DFT results

crystal, symmetry, functional, remark, result
cubic Ni3Zn, Pm-3m, DFT-PBE, -, magnetic moment per formula unit 1.2 μB
MgZnTeSe, Pca21, DFT-r2SCAN, -, total magnetic moment per formula unit 0.00 μB
Fe2Ni2PdAs4, P21/m, r2SCAN+rVV10, -, magnetic moment 0.00 μB per formula unit
tetragonal Rh13Ag3In14, P4/mmm, DFT-r2SCAN, -, magnetic moment 0.00 μB per formula unit
tetragonal VNi5Zn2, I4/mmm, DFT-r2SCAN, -, magnetic moment per formula unit 0.00 μB
trigonal V2Pt3SSe9, P3m1, DFT (LDA), another spin order may be lower, magnetic moment per formula unit 2.47 μB
tetragonal Cr4TcMn5H10, P4/mmm, DFT-r2SCAN, -, magnetic moment per formula unit 0.00 μB
hexagonal Cr2PSb, P-6m2, DFT (LDA), not the ground state, magnetic moment 4.75 μB/formula unit